First-principles data

Crystal	Symmetry	Method	Calculated electronic band gap [eV]
ZnInAsTe	I212121	DD-RSH-CAM with spin-orbit coupling	1.2
In4AsP3	P-43m	DFT-HSE06	1.1
EuVSiO$_{5}$	P-1	DFT-HSE06	0.2
mascagnite (sulphate of ammonia)	-	DFT-HSE06	7.2